{"formula": "LaZn3Al", "sg": "I4mm", "case": "+0.8% uniaxial strain along [110]", "xc": "WC", "density of states N(E) averaged over approximately E_F ± 0.2 eV [states/eV per atom]": 0.442, "strain energy per atom [meV atom⁻¹]": 0.455, "σ (uniaxial, tension positive) [GPa]": 0.927}
{"formula": "Ge3SSe2Te3", "sg": "P3m1", "xc": "rMS-RPBEl", "density of states N(E) averaged over approximately E_F ± 0.2 eV [states/eV per atom]": 0.528}
{"formula": "Pb2CuS3", "sg": "Immm", "xc": "MS-B86bl", "density of states N(E) averaged over approximately E_F ± 0.2 eV [states/eV per atom]": 0.139}
{"formula": "Cd4Co", "sg": "I4/m", "case": "+1.5% (001) biaxial strain", "xc": "r2SCAN meta-GGA", "remark": "doubtful: this method may have relaxed the cell to another structure than the given one", "density of states N(E) averaged over approximately E_F ± 0.2 eV [states/eV per atom]": 0.373, "strain energy per atom [meV atom⁻¹]": -1.222, "⟨σ_∥⟩ (tension positive) [GPa]": -2.018}
{"formula": "InPd4Sb3", "case": "(010)-cut slab, ca. 11 Å thick, in the ordered crystal's own setting, outermost Sb sites occupied by P", "xc": "r2SCAN meta-GGA", "density of states N(E) averaged over approximately E_F ± 0.2 eV [states/eV per atom]": 0.410}
{"formula": "EuC2", "sg": "I4/mmm", "xc": "GGA-PBEsol", "density of states N(E) averaged over approximately E_F ± 0.2 eV [states/eV per atom]": 2.200, "average Fermi velocity [10⁵ m/s]": 0.702, "spin polarisation of the electronic states near the Fermi level [%]": 94.32, "largest local spin magnetic moment μ_spin [μ_B]": 6.416}
{"formula": "(10-11)-oriented Ca3Mg4Y2 surface", "sg": "P-3m1", "case": "12.9 Å thick layer", "xc": "GGA-PBEsol", "density of states N(E) averaged over approximately E_F ± 0.2 eV [states/eV per atom]": 1.175}
{"formula": "PbBiTe3", "sg": "P-31m", "case": "on the lattice of GeBiTe3", "xc": "DFT-LDA", "density of states N(E) averaged over approximately E_F ± 0.2 eV [states/eV per atom]": 0.203}